Calculated properties

compound; theory; rigid work of separation [J/m²]; height of the monolayer above the substrate surface [Å]; contact work function [eV]; change in E_vac after adding the 2D layer [eV]
monolayer α-In2Se3 (octahedral In down) on ZrSiSe; r2SCAN+rVV10; 0.305; 3.19; 4.87; -0.908